{"compound": "In2AlN3", "space_group": "Cmc21, orthorhombic", "method": "SevenNet-l3i5 (machine-learned potential)", "cell volume V (Z = 4) [Å³]": 336.2}
{"compound": "Cs2SiAsP", "space_group": "Ima2, orthorhombic", "method": "PET-OMAD-S+D3(BJ) (machine-learned potential)", "volume of the conventional unit cell (Z = 4) [Å³]": 619.5}